| crystal | symmetry | theory | unit cell volume (Z = 4) [Å³] |
|---|---|---|---|
| Pt3SnBi2 | Cmcm | r2SCAN | 531.4 |